{"compound": "BaBe(PO4)F", "space_group": "Cc", "method": "DFT (r2SCAN)", "maximum Pockels coefficient r_max [pm/V]": 3.48, "largest product of the cubed refractive index and the Pockels coefficient [pm/V]": 15.4, "maximum n³r/ε with ε along the applied field [pm/V]": 1.34}
{"compound": "Sn2VMo2Te10", "space_group": "P-3m1", "method": "rVV10", "mass per unit volume [g/cm3]": 6.717, "average nearest-neighbor distance [Å]": 2.877, "unit cell dimension a [Å]": 3.888, "c [Å]": 33.17, "average of the 3 shortest interatomic distances from the Te site [Å]": 2.878}
{"compound": "Sr2FeH6", "space_group": "Fm-3m", "method": "hybrid DFT (HSE06)", "computed bandgap energy [eV]": 3.7}
{"compound": "Y3Cd2Al7", "space_group": "R-3m", "method": "PET-MAD-S 1.6 (machine-learned potential)", "compression modulus [GPa]": 74}
{"compound": "Y3Ni2IrIn3", "space_group": "P-62m", "method": "DFT (r2SCAN)", "EFG V_zz (Y) [×10²¹ V/m²]": -1.62, "EFG asymmetry parameter η at the Y site": 0.23, "EFG V_zz (Ni) [×10²¹ V/m²]": 5.47, "EFG asymmetry parameter η at the Ni site": 0.00, "Ni quadrupolar coupling constant C_Q (absolute value) [MHz]": 21.4, "highest Ni NQR frequency [MHz]": 10.7}
{"compound": "PbAl4O8", "space_group": "C2/m", "system": "interstitial Cu", "method": "DFT (r2SCAN)", "binding energy of a single interstitial Cu atom [eV]": 0.26, "change in cell volume induced by one extra copper atom [Å^3]": 13.6, "change in total magnetization of the cell upon insertion of one Cu atom [Bohr magnetons]": 1}
{"compound": "BaPtUO6", "space_group": "P-31c", "method": "r²SCAN shifted to the HSE06 gap", "ordinary index n_o at 589 nm (E ⊥ c)": 2.22, "n (E ∥ c, λ = 589 nm)": 2.01}
{"compound": "Zr6In2Al", "space_group": "P-62m", "method": "DFT (r2SCAN)", "width of the photon-energy range with hyperbolic dispersion [eV]": 0.00, "interband ε_2 averaged over 800–2500 nm": 28}
{"compound": "Pd6AuZn", "space_group": "C2/m", "method": "DFT (r2SCAN)", "computed bandgap energy [eV]": 0.0}
{"compound": "Rb3W2Cl9", "space_group": "P63/mmc", "method": "r²SCAN+U+rVV10", "per-axis rms displacement of Rb atoms from equilibrium at 298 K [Å]": 0.178, "per-axis rms displacement of W atoms from equilibrium at 298 K [Å]": 0.125, "per-axis rms displacement of Cl atoms from equilibrium at 298 K [Å]": 0.161}
{"compound": "AlSb", "space_group": "P42/mnm", "system": "positive charge carriers (holes)", "method": "HSE06 + SOC", "maximum S²σ/τ at 300 K for abs(S) ≥ 100 μV/K [×10¹⁰ W/(m K² s)]": 3.6, "maximum S²σ/τ at 900 K for abs(S) ≥ 100 μV/K [×10¹⁰ W/(m K² s)]": 27}
{"compound": "Tm2Pd2Pb", "space_group": "P4/mbm", "method": "DFT (r2SCAN)", "reflectivity at 450 nm [%]": 53, "reflectivity at 550 nm [%]": 53, "reflectivity at 633 nm [%]": 53, "reflectivity at 650 nm [%]": 54}
{"compound": "KBrCl2", "space_group": "R-3m", "system": "+1.5% shear strain between [1-100] and [0001]", "method": "DFT (r2SCAN)", "lowest Γ-point phonon frequency excluding acoustic modes (imaginary reported as negative) [cm-1]": 82.31, "mean electronic dielectric constant ε_∞": 2.508, "long-wavelength refractive index n_∞ averaged over polarisation directions": 1.584}
{"compound": "ErCo2Si2", "space_group": "I4/mmm", "system": "(101) surface, ending in Er over Co and, on the other side, ending in Co over Si", "method": "DFT (r2SCAN)", "average surface energy [J/m^2]": 2.44, "tensile surface stress averaged over both faces and all in-plane directions [N/m]": 0.8}
{"compound": "C9H10O3", "space_group": "P21", "method": "r²SCAN+rVV10 shifted to the HSE06 gap", "n_∞": 1.69, "high-frequency dielectric constant": 2.85, "n at 589 nm": 1.72, "long-wavelength birefringence": 0.088, "optical birefringence at 589 nm": 0.102, "Abbe number V_d": 29}
{"compound": "r-BS", "space_group": "R-3m", "system": "F on S's site, in the growth that favours it most", "method": "r²SCAN+rVV10 with HSE06 band edges", "formation energy for E_F in the middle of the band gap [eV]": 3.42}
{"compound": "NaBa2SrTi2Ta2O12", "space_group": "R-3m", "method": "DFT (r2SCAN)", "max. atomic moment [Bohr magnetons]": 0.25, "magnetisation μ_0M [T]": 0.00, "abs((N_↑ − N_↓)/(N_↑ + N_↓)) at E_F [%]": 0.00, "magnetic energy difference ΔE = E_other − E_FM (lowest-energy other order) [meV per magnetic atom]": -9}
{"compound": "PbInTiI6", "space_group": "P1", "method": "r²SCAN+U+rVV10 shifted to the HSE06 gap", "n_∞": 2.43, "high-frequency dielectric constant": 5.89, "n at 589 nm": 2.85, "long-wavelength birefringence": 0.158, "optical birefringence at 589 nm": 0.430, "photon energy hν at the 1 per micron onset of direct absorption [eV]": 1.99}
{"compound": "HfZn2Si", "space_group": "P4/mmm", "method": "DFT (r2SCAN)", "density of states at the Fermi level [per eV per atom]": 0.28}
{"compound": "CaIrAuGa2", "space_group": "P4/nmm", "method": "DFT (r2SCAN)", "gallium 4p occupation number per atom": 2.4, "centre of gravity of the occupied Ga 4p states with respect to the Fermi energy [eV]": -3.42}
{"compound": "Mn2STe", "space_group": "Pmn21", "system": "at 1.5 GPa", "method": "DFT (r2SCAN)", "lowest Γ-point phonon frequency excluding acoustic modes (imaginary reported as negative) [cm-1]": 41.12}
{"compound": "InAl2Sb3", "space_group": "Cc", "method": "hybrid DFT (HSE06)", "computed lowest direct bandgap [eV]": 1.62, "computed band gap with SOC [eV]": 1.39, "computed SOC-corrected minimum direct gap [eV]": 1.39}
{"compound": "glassy ZrO2", "system": "carbon interstitial (C_i), mean over sites", "method": "DFT (r2SCAN)", "remark": "the same calculation in HSE06 failed its lab check; a learned potential made the glass", "trap level E_t − E_v (3−/2−) [eV]": 3.80, "trap level E_t − E_v (4−/3−) [eV]": 2.62, "trap level E_t − E_v (2+/4+) [eV]": 2.07, "trap level E_t − E_v (0/2+) [eV]": 2.83, "trap level E_t − E_v (1−/1+) [eV]": 2.82, "trap level E_t − E_v (2−/0) [eV]": 2.85}
{"compound": "C16H14O6", "space_group": "Pba2", "method": "r²SCAN+rVV10", "carbon 2p occupation number per atom": 2.6, "DOS-weighted average of E − E_VBM over occupied C 2p states [eV]": -5.44, "hydrogen 1s occupation number per atom": 0.6, "DOS-weighted average of E − E_VBM over occupied H 1s states [eV]": -6.10, "oxygen 2p occupation number per atom": 4.5, "DOS-weighted average of E − E_VBM over occupied O 2p states [eV]": -4.62}